- Mn5CuSb2 in I4/mcm: DFT-PBE (remark: another spin order may be lower) net moment per formula unit 15.23 μB
- K<sub>3</sub>Ca<sub>3</sub>CoSb<sub>4</sub> in P6<sub>3</sub>mc: DFT-PBE net magnetic moment 0.00 μB per formula unit
- Pd<sub>6</sub>SiSe<sub>2</sub> in P-62m: DFT-PBEsol net magnetic moment 0.00 μB per formula unit
- Ca<sub>4</sub>GaSi<sub>3</sub> in Pmm2: r2SCAN+rVV10 total magnetic moment 0.00 μB per formula unit